Formula; Symmetry; System; expt.; Functional; Remark; Result
ilmenite-type zinc metatitanate; -; -; density = 5.16 g/cm³; r2SCAN+U; -; "density 5.18 g/cm³; energy above competing phases 11 meV/atom"
D03 Ta3W; Fm-3m; -; -; r²SCAN; -; "mean Bader charge (Ta) 0.31 e; mean Bader charge (W) -0.93 e"
TiSiO4; Cmmm; -; -; Boltzmann equation in the hybrid HSE06; -; "share of the lattice thermal conductivity that is tunnelling between modes at 300 K by the Boltzmann equation in HSE06 2.01 %; ratio of the lattice thermal conductivity in HSE06 at 300 K in the best direction to that in the worst 1.83; lattice thermal conductivity in HSE06 at 300 K in the worst direction 19.44 W/(m K); mean width of the phonons, as a share of their frequency, in HSE06 at 300 K 1.9 %; mean lattice thermal conductivity at 300 K by the Boltzmann equation in HSE06 26.05 W/(m K)"
Rb2NaAsBr6; P21/c, #14; -; -; r2SCAN+rVV10; -; formation energy -1.36 eV/atom
CoMn3O8; R-3m; -; -; r2SCAN+U+rVV10 shifted to the HSE06 gap; -; "onset of direct absorption at 1 per μm 2.76 eV; calculated onset above band gap 0.19 eV; onset of direct absorption at 10 per μm 3.21 eV; direct absorption at 589 nm 0.00 per μm; efficiency of an ideal solar cell 0.5 μm thick by direct absorption 6.8 %"
amorphous Zr78P22; -; -; -; r²SCAN; a learned potential made the glass; density 6.25 g/cm³
Sr3PtO6; R-3; -; -; r²SCAN; without LO-TO splitting; highest zone-center phonon 649 cm-1
V2WO8; Cmm2, #35; under biaxial strain of +1% in the (001) plane; -; r²SCAN; -; electron effective mass 0.85 m_e
Y4AgSe2S; P2/m, #10; -; -; r²SCAN; -; volume 23.9 Å³/atom
MgHf2Ti; P4/mmm, #123; -; -; r²SCAN; -; bulk modulus 82 GPa
Mg3Mn3Se4Te2; P3m1, #156; -; -; HSE; not the ground state; lowest optical phonon at the zone centre (negative if imaginary) 24.09 cm⁻¹
FrAgPuSe3; Cmcm, #63; -; -; r2SCAN+rVV10; -; "energy above hull 0.0 meV/atom; density 7.34 g/cm³; formation energy with spin-orbit coupling -1.321 eV/atom"
potassium cesium antimonide; Fm-3m, #225; antisite K on the Cs sublattice, under the most favorable growth conditions for the defect; -; r2SCAN+rVV10 with HSE06 band edges; -; formation energy with Fermi level in mid gap 0.01 eV
RuNiSi2; Cm; -; -; GGA-PBEsol; -; formation energy -0.61 eV/atom
MnVCl4; Imma; -; -; r2SCAN+U; -; magnetic moment 0.00 μB/atom
strontium selenite; P1, #1; -; -; r²SCAN; -; "electrons per atom (filled shells, Se 4p) 2.1; band centre from the valence band top (filled shells, Se 4p) -4.50 eV; electrons per atom (filled shells, O 2p) 5.0; band centre from the valence band top (filled shells, O 2p) -2.22 eV"